DFT results

Task: estimate the r²SCAN+U result for BaMn2O3 in Immm.
Answer: total spin moment per formula unit 0.00 μB